Simulation summary

| formula | space group | method | result |
|---|---|---|---|
| rhombohedral cesium chlorate | R3m | r²SCAN | cell volume V (hexagonal axes, Z = 3) 294.3 Å³; volume per atom 19.62 Å³ |
| orthorhombic Ga4S4TeSe | Imm2 | r²SCAN | cell volume V 508.5 Å³; number of formula units Z 2; volume per atom 25.42 Å³ |
| cubic HfRuNiAl | F-43m | SCAN | cell volume V (Z = 4) 227.9 Å³; volume per atom 14.25 Å³ |
| tetragonal Y5Zn2Sb | I4/mcm | r²SCAN | cell volume V (Z = 4) 839.4 Å³ |
| rhombohedral ScAlCl6 | R3 | PET-OMat-S+D3(BJ) (machine-learned potential) | cell volume V (hexagonal axes, Z = 3) 575.7 Å³; volume per atom 23.99 Å³ |
| tetragonal stannous tungstate | I41/a | r²SCAN | cell volume V (Z = 4) 345.4 Å³; volume per atom 14.39 Å³ |
| trigonal Ge3TeSe2 | P3m1 | vdW-DF3-opt2 | cell volume V 145.9 Å³; number of formula units Z 1 |
| orthorhombic KTi3TaO9 | Pmn21 | r²SCAN | cell volume V (Z = 2) 361.2 Å³ |
| monoclinic Cu5RuO4 | C2/m | r²SCAN | cell volume V (Z = 16) 1930 Å³; volume per atom 12.06 Å³ |
| trigonal MnTa3Se8 | P-3m1 | r²SCAN+rVV10 | cell volume V (Z = 1) 271.1 Å³; volume per atom 22.59 Å³ |
| monoclinic K2CdGeS4 | C2 | r²SCAN+D3(BJ) | cell volume V (Z = 2) 418.1 Å³ |
| SrRuGe3 | I4mm | GGA-PBEsol | cell volume V 198.6 Å³; number of formula units Z 2; volume per atom 19.86 Å³ |
| orthorhombic Sr4Pt3Cu | Pmm2 | r²SCAN+rVV10 | cell volume V 209.8 Å³; number of atoms in the cell 8 |
| rhombohedral ordered Hf0.5Ti0.5O2 | R-3m | GGA-PBEsol | cell volume V (hexagonal axes) 177.2 Å³; number of atoms in the cell 18 |
| cubic MoAl3 | Pm-3m | SevenNet-0 (machine-learned potential) | cell volume V (4 atoms) 61.40 Å³ |
| tetragonal Cs2AuI7 | I4/mmm | r²SCAN | cell volume V 970.4 Å³; number of formula units Z 2; volume per atom 48.52 Å³ |